First-principles data

Q: What does DD-RSH-CAM give for $\mathrm{Sn_{Zn}}$ in tetragonal Zn$_2$SnO$_4$ (zinc orthostannate) (space group P4$_1$22, no. 91) (site 4a: 0 0.22 0) (remark: further charges may be stable)?
A: The transition level ε(2+/1+) measured from the VBM is 4.70 eV, the transition level ε(2+/1+) measured down from the CBM is 0.11 eV, the transition level ε(1+/0) measured from the VBM is 4.78 eV and the transition level ε(1+/0) measured down from the CBM is 0.03 eV.

Experiment gives MnSe (cubic, Fm-3m) a Debye temperature of 360 K.
Q: What does DFT (r2SCAN) give for NiAs-type manganese(II) selenide?
A: The maximum phonon frequency is 229 cm-1, the maximum ω$_{LO}$(Γ) is 229 cm-1, the arithmetic mean of the phonon frequencies is 133 cm-1, the Debye temperature from the mean phonon frequency is 256 K, the max. phononic bandgap width is 0 cm-1 and the ZPVE is 24.8 meV per atom.

Q: What does EV93 give for orthorhombic CsBeBr$_2$Cl (space group Cmc2$_1$, no. 36)?
A: The average high-frequency dielectric constant is 2.656 and the direction-averaged n(0) is 1.630.

Q: What does DFT (r2SCAN) give for BaNa2Y (space group P4/mmm) (on the lattice of BaCa2Y)?
A: The mean nearest-neighbour distance is 3.779 Å and the average of the 13 shortest interatomic distances from the Na site is 4.022 Å.